With r²SCAN+rVV10, we obtain for Fm-3m Ag(100) on Fm-3m RbF(100), fit 2 a closest atomic contact across the interface of 2.65 Å and a dipole-induced potential shift at the interface of 1.48 eV.
Calculations on monoclinic Al$_2$O$_3$ (100) covered by TiRu (110) with r²SCAN+rVV10 yield a closest atomic contact across the interface of 2.19 Å and a dipole-induced potential shift at the interface of 1.35 eV.
Calculations on cubic GeTe (100) covered by YPd$_3$ (100) with r²SCAN+rVV10 yield a closest atomic contact across the interface of 2.67 Å and a dipole-induced potential shift at the interface of 0.34 eV.
Calculations on La$_2$SiO$_5$ (10$\bar{1}$) covered by CuSe$_2$ (010) with r²SCAN+rVV10 yield a closest atomic contact across the interface of 2.82 Å and a dipole-induced potential shift at the interface of 0.11 eV.
With r²SCAN+rVV10, we obtain for CuAlS$_2$ (110) covered by ScGe (010) a closest atomic contact across the interface of 2.45 Å and a dipole-induced potential shift at the interface of -1.92 eV.
With r²SCAN+rVV10, we obtain for LaVO$_4$ (001) covered by NiSi$_2$ (111) a closest atomic contact across the interface of 1.68 Å and a dipole-induced potential shift at the interface of 0.54 eV.
With r²SCAN+rVV10, we obtain for P4/mmm NbIr(101) on C2/m HgCdO2(11-1) a closest atomic contact across the interface of 1.96 Å and a dipole-induced potential shift at the interface of 0.0484 eV.
Calculations on InGaO$_3$ (0001) covered by Pt (111) with r²SCAN+rVV10 yield a closest atomic contact across the interface of 2.01 Å and a dipole-induced potential shift at the interface of -0.586 eV.
Calculations on InNbO$_4$ (010) covered by trigonal SiO$_2$ (10$\bar{1}$0) with r²SCAN+rVV10 yield a closest atomic contact across the interface of 1.69 Å.
Calculations on Bi$_4$Ge$_3$O$_{12}$ (110) covered by NiAl (111) with r²SCAN+rVV10 yield a closest atomic contact across the interface of 1.74 Å and a dipole-induced potential shift at the interface of 0.17 eV.
With r²SCAN+rVV10, we obtain for PbTe (100) covered by AuSn$_4$ (110), fit 2 a closest atomic contact across the interface of 3.01 Å and a dipole-induced potential shift at the interface of 0.101 eV.
Calculations on RbCaF$_3$ (110) covered by Na (110) with r²SCAN+rVV10 yield a closest atomic contact across the interface of 2.18 Å and a dipole-induced potential shift at the interface of 0.551 eV.
With r²SCAN+rVV10, we obtain for KZnF$_3$ (100) covered by MoSi$_2$ (001) a closest atomic contact across the interface of 1.68 Å and a dipole-induced potential shift at the interface of 0.119 eV.
Calculations on ferroelectric orthorhombic HfO$_2$ (110) covered by Au (111), fit 3 with r²SCAN+rVV10 yield a closest atomic contact across the interface of 2.33 Å and a dipole-induced potential shift at the interface of 1.18 eV.
Calculations on IrAs$_3$ (110) covered by TaB (111) with r²SCAN+rVV10 yield a closest atomic contact across the interface of 2.10 Å and a dipole-induced potential shift at the interface of -0.74 eV.
With r²SCAN+rVV10, we obtain for Pm-3m YbIn(110) on F-43m GaP(110) a closest atomic contact across the interface of 2.86 Å and a dipole-induced potential shift at the interface of -0.85 eV.
With r²SCAN+rVV10, we obtain for SiS$_2$ (110) covered by HfGe$_2$ (021) a closest atomic contact across the interface of 2.90 Å and a dipole-induced potential shift at the interface of 0.33 eV.
With r²SCAN+rVV10, we obtain for LaVO$_4$ (001) covered by Be (10$\bar{1}$0) a closest atomic contact across the interface of 1.56 Å and a dipole-induced potential shift at the interface of 0.591 eV.
With r²SCAN+rVV10, we obtain for CuGaTe$_2$ (110) covered by hexagonal C (0001) a closest atomic contact across the interface of 3.60 Å and a dipole-induced potential shift at the interface of -0.20 eV.
Calculations on CaHI (001) covered by Ru$_5$Si$_3$ (010) with r²SCAN+rVV10 yield a closest atomic contact across the interface of 2.81 Å and a dipole-induced potential shift at the interface of 0.823 eV.
With r²SCAN+rVV10, we obtain for SrWO$_4$ (001) covered by Tb (10$\bar{1}$0) a closest atomic contact across the interface of 2.21 Å and a dipole-induced potential shift at the interface of 0.43 eV.